| crystal | space group | theory | result |
|---|---|---|---|
| Rh₂Ge₃S₃ | R3̄, rhombohedral | DFT (r2SCAN) | conventional cell volume (hexagonal axes, Z = 6) 869.3 Å³ |
| Bi₄Se₃O₄ | Amm2, orthorhombic | DFT (PBEsol) | conventional cell volume 426.5 Å³; number of atoms in the cell 22 |
| Al₂Ni | P3̄m1, trigonal | DFT (PBEsol) | conventional cell volume (Z = 1) 40.55 Å³; volume per atom 13.52 Å³ |
| Sn₄As₃ | R3̄m, rhombohedral | r²SCAN+rVV10 | conventional cell volume (hexagonal axes) 523.5 Å³; number of atoms in the cell 21 |